When HfPtS3Se (Pm) is calculated with HSE06+D3, the unit-cell volume is 129.5 Å³ and the number of atoms in the cell is 6.